ReOs3 (space group P63/mmc)
functional: DFT-r2SCAN
formation enthalpy: -0.09 eV/atom